Computed values

DFT (r2SCAN) gives ScHfOsAl (F-43m) a unit cell volume (Z = 4) of 282.7 Å³ and a volume per atom of 17.67 Å³.
DFT (r2SCAN) predicts that AgLaNb₂O₇ (I-4m2) has a unit cell volume of 324.1 Å³ and a number of atoms in the cell of 22.
DFT (r2SCAN) gives Ir₉LaY₂ (R-3m) a unit cell volume (hexagonal axes) of 641.9 Å³ and a number of formula units Z of 3.
optB88-vdW predicts that C (carbon) (R-3m) has a unit cell volume (hexagonal axes) of 108.7 Å³, a number of atoms in the cell of 12 and a volume per atom of 9.058 Å³.